Computed values

Calculations on NaLa2(CO3)3F (P-6m2) with r²SCAN yield a peak center of the strongest Raman line of 263 cm⁻¹, a percentage contribution of the strongest mode to the total integrated Raman intensity of 43, a Raman scattering efficiency of the most intense mode of 99 ×10⁻⁹ per cm per sr, a Raman scattering efficiency dS/dΩ summed over all modes of 230 ×10⁻⁹ per cm per sr and an average ion-clamped dielectric constant of 2.98.
With r2SCAN+rVV10 and r2SCAN, we obtain for Ga₂Te₂S (Imm2) a peak center of the strongest Raman line of 107 cm⁻¹, a percentage contribution of the strongest mode to the total integrated Raman intensity of 43, a Raman scattering efficiency of the most intense mode of 6700 ×10⁻⁹ per cm per sr, a Raman scattering efficiency dS/dΩ summed over all modes of 16000 ×10⁻⁹ per cm per sr and an average ion-clamped dielectric constant of 7.94.
With r²SCAN, we obtain for trigonal lithium potassium sulfate a peak center of the strongest Raman line of 1008 cm⁻¹, a percentage contribution of the strongest mode to the total integrated Raman intensity of 58, a Raman scattering efficiency of the most intense mode of 55 ×10⁻⁹ per cm per sr, a Raman scattering efficiency dS/dΩ summed over all modes of 95 ×10⁻⁹ per cm per sr and an average ion-clamped dielectric constant of 2.19.
With r²SCAN, we obtain for manganese tetraphosphide (Cc) a peak center of the strongest Raman line of 374 cm⁻¹, a percentage contribution of the strongest mode to the total integrated Raman intensity of 7, a Raman scattering efficiency of the most intense mode of 1400 ×10⁻⁹ per cm per sr, a Raman scattering efficiency dS/dΩ summed over all modes of 19000 ×10⁻⁹ per cm per sr and an average ion-clamped dielectric constant of 16.89.
Calculations on wurtzite boron phosphide (P6₃mc) with r²SCAN yield a peak center of the strongest Raman line of 806 cm⁻¹, a percentage contribution of the strongest mode to the total integrated Raman intensity of 53, a Raman scattering efficiency of the most intense mode of 810 ×10⁻⁹ per cm per sr, a Raman scattering efficiency dS/dΩ summed over all modes of 1500 ×10⁻⁹ per cm per sr and an average ion-clamped dielectric constant of 8.68. As measured, BP (zinc-blende, F-43m) has an electronic permittivity of 8.2.
With r2SCAN+rVV10 and r2SCAN, we obtain for HoAgTe₂ (P4̄2₁m) a peak center of the strongest Raman line of 130 cm⁻¹, a percentage contribution of the strongest mode to the total integrated Raman intensity of 50, a Raman scattering efficiency of the most intense mode of 2700 ×10⁻⁹ per cm per sr, a Raman scattering efficiency dS/dΩ summed over all modes of 5500 ×10⁻⁹ per cm per sr and an average ion-clamped dielectric constant of 9.92.
Calculations on Zn₄P₆N₁₂S (I4̄3m) with r²SCAN yield a peak center of the strongest Raman line of 740 cm⁻¹, a percentage contribution of the strongest mode to the total integrated Raman intensity of 61, a Raman scattering efficiency of the most intense mode of 84 ×10⁻⁹ per cm per sr, a Raman scattering efficiency dS/dΩ summed over all modes of 140 ×10⁻⁹ per cm per sr and an average ion-clamped dielectric constant of 4.22.
With r²SCAN, we obtain for zirconium tungstate (Pmn2₁) a peak center of the strongest Raman line of 792 cm⁻¹, a percentage contribution of the strongest mode to the total integrated Raman intensity of 15, a Raman scattering efficiency of the most intense mode of 130 ×10⁻⁹ per cm per sr, a Raman scattering efficiency dS/dΩ summed over all modes of 850 ×10⁻⁹ per cm per sr and an average ion-clamped dielectric constant of 3.31.
Calculations on MgGaAlS4 (I-4) with r²SCAN yield a peak center of the strongest Raman line of 214 cm⁻¹, a percentage contribution of the strongest mode to the total integrated Raman intensity of 58, a Raman scattering efficiency of the most intense mode of 580 ×10⁻⁹ per cm per sr, a Raman scattering efficiency dS/dΩ summed over all modes of 1000 ×10⁻⁹ per cm per sr and an average ion-clamped dielectric constant of 4.51.
Calculations on half-Heusler NbRuSb with r²SCAN yield a peak center of the strongest Raman line of 187 cm⁻¹, a percentage contribution of the strongest mode to the total integrated Raman intensity of 79, a Raman scattering efficiency of the most intense mode of 10000 ×10⁻⁹ per cm per sr, a Raman scattering efficiency dS/dΩ summed over all modes of 13000 ×10⁻⁹ per cm per sr and an average ion-clamped dielectric constant of 20.12.
Calculations on BaMg₂Ga₂N₄ (Cm) with r²SCAN yield a peak center of the strongest Raman line of 210 cm⁻¹, a percentage contribution of the strongest mode to the total integrated Raman intensity of 9, a Raman scattering efficiency of the most intense mode of 61 ×10⁻⁹ per cm per sr, a Raman scattering efficiency dS/dΩ summed over all modes of 660 ×10⁻⁹ per cm per sr and an average ion-clamped dielectric constant of 5.79.
With r²SCAN, we obtain for Ba₂LaBiO₆ (C2/m) a peak center of the strongest Raman line of 646 cm⁻¹, a percentage contribution of the strongest mode to the total integrated Raman intensity of 54, a Raman scattering efficiency of the most intense mode of 1400 ×10⁻⁹ per cm per sr, a Raman scattering efficiency dS/dΩ summed over all modes of 2600 ×10⁻⁹ per cm per sr and an average ion-clamped dielectric constant of 4.45.
Calculations on zinc titanium nitride (I4̄2d) with r²SCAN yield a peak center of the strongest Raman line of 623 cm⁻¹, a percentage contribution of the strongest mode to the total integrated Raman intensity of 37, a Raman scattering efficiency of the most intense mode of 980 ×10⁻⁹ per cm per sr, a Raman scattering efficiency dS/dΩ summed over all modes of 2600 ×10⁻⁹ per cm per sr and an average ion-clamped dielectric constant of 7.40.
With r²SCAN, we obtain for ordered Ge₀.₇₅Si₀.₂₅ (P4̄m2) a peak center of the strongest Raman line of 396 cm⁻¹, a percentage contribution of the strongest mode to the total integrated Raman intensity of 34, a Raman scattering efficiency of the most intense mode of 9700 ×10⁻⁹ per cm per sr, a Raman scattering efficiency dS/dΩ summed over all modes of 29000 ×10⁻⁹ per cm per sr and an average ion-clamped dielectric constant of 14.69.
With r²SCAN, we obtain for yttrium oxytungstate (P2₁2₁2₁) a peak center of the strongest Raman line of 832 cm⁻¹, a percentage contribution of the strongest mode to the total integrated Raman intensity of 30, a Raman scattering efficiency of the most intense mode of 270 ×10⁻⁹ per cm per sr, a Raman scattering efficiency dS/dΩ summed over all modes of 910 ×10⁻⁹ per cm per sr and an average ion-clamped dielectric constant of 4.30.
Calculations on ordered Mg₀.₅Hg₀.₅S (Pmc2₁) with r²SCAN yield a peak center of the strongest Raman line of 84 cm⁻¹, a percentage contribution of the strongest mode to the total integrated Raman intensity of 29, a Raman scattering efficiency of the most intense mode of 400 ×10⁻⁹ per cm per sr, a Raman scattering efficiency dS/dΩ summed over all modes of 1400 ×10⁻⁹ per cm per sr and an average ion-clamped dielectric constant of 5.49.